Crystal	Space group	Functional	Remark	Magnetic moment [μB/formula unit]
CaNa₁₂O₇	R-3, no. 148	r²SCAN+rVV10	-	0.00
TiNbN2	P4/mmm	DFT (r2SCAN)	-	0.00
RhSb2	Pa-3	DFT (r2SCAN)	-	0.00
MgB₂F₈	P1, no. 1	r²SCAN+rVV10	-	0.00
PtCo₂FeB₂	Fmm2, no. 42	DFT (r2SCAN)	another spin order may be lower	5.60
IrAl₃La₂Ba₆O₁₅	Cmc2₁, no. 36	DFT (r2SCAN)	-	0.00
Pb₅Sr₃TeBr₁₄	Pm, no. 6	HSE06+D3	-	0.00
elpasolite YNaCs₂F₆	Fm-3m, no. 225	DFT (r2SCAN)	-	0.00